ScPdGa in No. 62 was studied in r2SCAN meta-GGA, where its Eliashberg coupling constant λ equals 0.63, its share of the total EPC constant due to the three lowest-frequency phonon branches equals 47 %, its SC transition temperature (Tc) equals 1.5 K, its anisotropic Tc equals 1.6 K, its McMillan Tc equals 1.8 K and its Allen–Dynes Tc equals 1.9 K.

Within r2SCAN meta-GGA, a neutral cobalt vacancy in Co3Ni4ZnGa4 in No. 51 is found to have a vacancy-induced change in total magnetic moment of -1.59 μ_B.

Cu2FeSiS4 in I-42m (at 600 K) was studied in r2SCAN meta-GGA, where its κL equals 3.3 W m-1 K-1, its lattice thermal conductivity without isotope scattering equals 3.3 W m-1 K-1, its lattice thermal conductivity at a grain size of 100 nm equals 2.0 W m-1 K-1, its lattice thermal diffusivity αL equals 1.5 mm²/s, its isochoric heat capacity per unit volume equals 2.24 MJ/(m³ K) and its specific-heat-weighted anharmonic phonon linewidth in percent of frequency equals 5.1.

Within HSE06 hybrid DFT, Rb2PtBr4 in I4/mmm is found to have a calculated Eg (direct) of 3.06 eV, a bandgap calculated with spin–orbit coupling (SOC) of 2.83 eV and a calculated Eg^dir (with SOC) of 2.85 eV.

Within r2SCAN meta-GGA, Co4PdPt5 in P4/mmm is found to have a mean ε2 over 800–2500 nm (interband only, no Drude term) of 47.

Within r2SCAN meta-GGA, La2MgIr3Si4 in No. 115 is found to have a D(EF) with spin-orbit interaction of 0.54 per eV per atom and a SOC-corrected cohesive energy of 5.63 eV atom⁻¹.

L12 Fe3Pt in No. 221 ((111) in-plane biaxial strain of -0.5%) was studied in OFR2, where its density of states N(E) averaged over approximately EF ± 0.2 eV equals 1.028 states/eV per atom, its avg. Fermi velocity vF equals 3.120 10⁵ m/s, its DOS spin polarization near EF equals -64.18 %, its highest spin moment of any atom equals 2.774 μ_B, its E(ε) − E(0) equals -0.401 meV/atom and its average in-plane stress (tensile positive) equals -0.021 GPa. Experimentally, unstrained Fe3Pt (Cu3Au type, Pm-3m) has an ordered moment of 2.7 μB (for Fe, 4.2 K, atomically ordered).

Within r2SCAN meta-GGA, Cu2RuO4 in No. 2 is found to have a net magnetization of 0.0 μB per atom.

Within PBEsol+DMFT, Ti2Co3Ir2Pt in C2/m is found to have a largest long-lived d-shell local moment in the paramagnetic state of 0.433 μ_B, a largest unscreened (instantaneous) d-shell local moment of 1.586 μ_B and a QP mass enhancement of 1.539.

Within HSEsol, Ca2PbWO6 in No. 12 is found to have a S-wave velocity of the polycrystalline material of 2.368 km s⁻¹ and a Debye temperature from elastic constants of 330.0 K.

Rh4Zn2AlSn in No. 123 was studied in r2SCAN meta-GGA, where its partial DOS of Rh 4d states at EF per eV and Rh atom equals 0.21, its partial DOS of Zn 3d states at EF per eV and Zn atom equals 0.008, its partial DOS of Al 3p states at EF per eV and Al atom equals 0.10, its partial DOS of Sn 5s states at EF per eV and Sn atom equals 0.019 and its partial DOS of Sn 5p states at EF per eV and Sn atom equals 0.13.

Within r2SCAN shifted to the HSE06 gap, Li5PS4Cl2 in No. 38 is found to have a static refractive index n(0) of 1.95, an ion-clamped dielectric constant of 3.82, a n(589 nm) of 2.00, a long-wavelength birefringence of 0.027, a Δn(589 nm) of 0.032 and an Abbe number Vd of 27.

the MnSi/Si(111) metal-semiconductor junction, with Mo segregated at the interface was studied in r2SCAN with HSE06 band edges (remark: this method failed its lab check), where its n-type Schottky barrier height equals 0.43 eV and its p-type Schottky barrier height equals 0.69 eV.

Sc3Ir4Ga in No. 166 was studied in r2SCAN meta-GGA, where its real part of the dielectric function at 633 nm equals -2.7 and its Im(ε) at 633 nm equals 18.

Within r2SCAN meta-GGA, TlPaTeO6 in P-31c is found to have an electric field gradient Vzz at Tl of -4.91 ×10²¹ V/m², an asymmetry parameter of the electric field gradient at Tl of 0.00, an electric field gradient Vzz at Pa of 58.7 ×10²¹ V/m², an asymmetry parameter of the electric field gradient at Pa of 0.00, an electric field gradient Vzz at Te of -1.13 ×10²¹ V/m² and an asymmetry parameter of the electric field gradient at Te of 0.00.

NdPdP in No. 194 was studied in r2SCAN meta-GGA, where its high-energy cut-off of the phonon spectrum equals 42 meV.

Within sX-LDA, the (11-20) surface of CdCN2 in R-3m (5.3 Å film) is found to have a surface ionization potential (IP) of 5.7 eV.

GaSiO3 in No. 162 was studied in DFT (PBEsol), where its elastic shear modulus equals 74 GPa and its modulus of elasticity equals 190 GPa.

TiV8W3 in P3m1 was studied in r2SCAN meta-GGA, where its elastic stiffness constant C11 equals 350 GPa, its elastic stiffness constant C12 equals 162 GPa, its elastic stiffness constant C13 equals 177 GPa, its elastic stiffness constant C33 equals 298 GPa, its elastic stiffness constant C44 equals 86.6 GPa and its elastic stiffness constant C14 equals 0.4 GPa.

Within r2SCAN meta-GGA, the La4Os6O19(110) surface in No. 197 (O-terminated, with LaO3 beneath) is found to have a work function of 4.6 eV.

Within r2SCAN meta-GGA, Zr5Sb4 in P63/mcm is found to have an elastic shear modulus of 50.9 GPa, a modulus of elasticity of 133 GPa, a Poisson's ratio of 0.30, a density ρ of 7.82 g/cm^3, a bulk modulus of elasticity of 113 GPa and a universal anisotropic index of 0.20.

Within r2SCAN+rVV10, CrSiTe3 in R-3 is found to have a barrier height for layer gliding of 1.59 meV Å⁻².

Within r2SCAN+SOC, Pb6Sb2O13 in Imm2 is found to have a magnitude of the valence-band spin splitting of 1 meV and a CB spin splitting of 0.00 meV.

Within DD-RSH-CAM, Te vacancy in Cu2HfTe3 in C2/m (site 4i at 0.42 0 0.64) is found to have a charge-state transition level (2+/0) referenced to the VBM of 0.20 eV and a charge-state transition level (2+/0) under the CBM of 0.38 eV.